First-principles data

trigonal lanthanum fluoride, conduction electrons; r2SCAN + SOC (remark: The electrons are so heavy that they may hop rather than move in bands, which the calculation assumes); Seebeck coefficient at 900 K and a carrier concentration of 1e+18 cm⁻³: -933 uV/K; Seebeck coefficient at 900 K and a carrier concentration of 1e+19 cm⁻³: -734 uV/K; Seebeck coefficient at 900 K and a carrier concentration of 1e+20 cm⁻³: -536 uV/K; Seebeck coefficient at 900 K and a carrier concentration of 1e+21 cm⁻³: -337 uV/K
In4IrSr (Pmma), holes; r2SCAN + SOC (remark: The undoped crystal's own electrons and holes change the coefficient by 10 μV/K or more up to 10²¹ per cm³ at 300 K, up to 10²¹ at 600 K and up to 10²¹ at 900 K, and the second set's often at heavier doping and lower temperature too. Those values hang on the overlap, and on giving electrons and holes the same relaxation time. HSE06 gives these bands no gap); Seebeck coefficient at 900 K and a carrier concentration of 1e+18 cm⁻³: 6 uV/K; Seebeck coefficient at 900 K and a carrier concentration of 1e+19 cm⁻³: 6 uV/K; Seebeck coefficient at 900 K and a carrier concentration of 1e+20 cm⁻³: 5 uV/K; Seebeck coefficient at 900 K and a carrier concentration of 1e+21 cm⁻³: 4 uV/K
cerium(IV) silicate (I4_1/amd), holes; r2SCAN + SOC; Seebeck coefficient at 900 K and a carrier concentration of 1e+18 cm⁻³: 856 uV/K; Seebeck coefficient at 900 K and a carrier concentration of 1e+19 cm⁻³: 659 uV/K; Seebeck coefficient at 900 K and a carrier concentration of 1e+20 cm⁻³: 461 uV/K; Seebeck coefficient at 900 K and a carrier concentration of 1e+21 cm⁻³: 263 uV/K
In4SeS3 (Pmn21), electrons; r2SCAN + SOC (remark: The undoped crystal's own electrons and holes change the coefficient by 10 μV/K or more up to 10¹⁸ per cm³ at 900 K, and the second set's often at heavier doping and lower temperature too. Those values hang on the gap, and on giving electrons and holes the same relaxation time. r2SCAN usually makes a gap too narrow. HSE06 gives these bands a gap of 1.48 eV); Seebeck coefficient at 900 K and a carrier concentration of 1e+18 cm⁻³: -545 uV/K; Seebeck coefficient at 900 K and a carrier concentration of 1e+19 cm⁻³: -359 uV/K; Seebeck coefficient at 900 K and a carrier concentration of 1e+20 cm⁻³: -176 uV/K
AlBiF6 (R-3), conduction electrons; HSE06 + SOC (remark: The electrons are so heavy that they may hop rather than move in bands, which the calculation assumes); Seebeck coefficient at 900 K and a carrier concentration of 1e+18 cm⁻³: -830 uV/K; Seebeck coefficient at 900 K and a carrier concentration of 1e+19 cm⁻³: -632 uV/K; Seebeck coefficient at 900 K and a carrier concentration of 1e+20 cm⁻³: -433 uV/K; Seebeck coefficient at 900 K and a carrier concentration of 1e+21 cm⁻³: -231 uV/K
InO6Sr2Ta (Fm-3m), conduction electrons; HSE06 + SOC; Seebeck coefficient at 900 K and a carrier concentration of 1e+18 cm⁻³: -856 uV/K; Seebeck coefficient at 900 K and a carrier concentration of 1e+19 cm⁻³: -658 uV/K; Seebeck coefficient at 900 K and a carrier concentration of 1e+20 cm⁻³: -460 uV/K; Seebeck coefficient at 900 K and a carrier concentration of 1e+21 cm⁻³: -265 uV/K
HgRb2SnTe4 (I-42m), holes; HSE06 + SOC; Seebeck coefficient at 900 K and a carrier concentration of 1e+18 cm⁻³: 620 uV/K; Seebeck coefficient at 900 K and a carrier concentration of 1e+19 cm⁻³: 491 uV/K; Seebeck coefficient at 900 K and a carrier concentration of 1e+20 cm⁻³: 296 uV/K; Seebeck coefficient at 900 K and a carrier concentration of 1e+21 cm⁻³: 116 uV/K
Rb3TlO3 (P21/c), electrons; HSE06 + SOC; Seebeck coefficient at 900 K and a carrier concentration of 1e+18 cm⁻³: -538 uV/K; Seebeck coefficient at 900 K and a carrier concentration of 1e+19 cm⁻³: -341 uV/K; Seebeck coefficient at 900 K and a carrier concentration of 1e+20 cm⁻³: -158 uV/K
stannite Ag2CdS4Sn, conduction electrons; r2SCAN + SOC (remark: The undoped crystal's own electrons and holes change the coefficient by 10 μV/K or more up to 10¹⁸ per cm³ at 900 K, and the second set's often at heavier doping and lower temperature too. Those values hang on the gap, and on giving electrons and holes the same relaxation time. r2SCAN usually makes a gap too narrow. HSE06 gives these bands a gap of 1.31 eV); Seebeck coefficient at 900 K and a carrier concentration of 1e+18 cm⁻³: -303 uV/K; Seebeck coefficient at 900 K and a carrier concentration of 1e+19 cm⁻³: -210 uV/K; Seebeck coefficient at 900 K and a carrier concentration of 1e+20 cm⁻³: -82 uV/K
Zn2GeSiAs4 (I-42m), electrons; r2SCAN + SOC (remark: The undoped crystal's own electrons and holes change the coefficient by 10 μV/K or more up to 10¹⁹ per cm³ at 300 K, up to 10¹⁹ at 600 K and up to 10²⁰ at 900 K, and the second set's often at heavier doping and lower temperature too. Those values hang on the overlap, and on giving electrons and holes the same relaxation time. r2SCAN can close a real gap. HSE06 gives these bands a gap of 0.35 eV); Seebeck coefficient at 900 K and a carrier concentration of 1e+18 cm⁻³: -34 uV/K; Seebeck coefficient at 900 K and a carrier concentration of 1e+19 cm⁻³: -55 uV/K; Seebeck coefficient at 900 K and a carrier concentration of 1e+20 cm⁻³: -117 uV/K
magnesium arsenate (P2_1/c), conduction electrons; r2SCAN + SOC; Seebeck coefficient at 900 K and a carrier concentration of 1e+18 cm⁻³: -538 uV/K; Seebeck coefficient at 900 K and a carrier concentration of 1e+19 cm⁻³: -341 uV/K; Seebeck coefficient at 900 K and a carrier concentration of 1e+20 cm⁻³: -159 uV/K
barium yttrium oxide (Pnma), conduction electrons; r2SCAN + SOC; Seebeck coefficient at 900 K and a carrier concentration of 1e+18 cm⁻³: -600 uV/K; Seebeck coefficient at 900 K and a carrier concentration of 1e+19 cm⁻³: -402 uV/K; Seebeck coefficient at 900 K and a carrier concentration of 1e+20 cm⁻³: -212 uV/K; Seebeck coefficient at 900 K and a carrier concentration of 1e+21 cm⁻³: -63 uV/K